{"formula": "intermetallic CsY18Au38", "sg": "P4/mmm, no. 123", "xc": "r²SCAN", "unit cell volume (Z = 1) [Å³]": 1235, "volume per atom [Å³]": 21.67}
{"formula": "intermetallic TaVMn", "sg": "Imma, no. 74", "xc": "PET-OMat-S (machine-learned potential)", "unit cell volume (Z = 4) [Å³]": 169.9, "volume per atom [Å³]": 14.16}
{"formula": "magnesium cadmium mercury telluride MgCdHgTe3", "sg": "Imm2, no. 44", "xc": "GGA-PBEsol", "unit cell volume [Å³]": 408.9, "number of atoms in the cell": 12}
{"formula": "bismuth iodide BiI2", "sg": "I4/mmm, no. 139", "xc": "PBE+D3(BJ)", "unit cell volume (6 atoms) [Å³]": 201.8}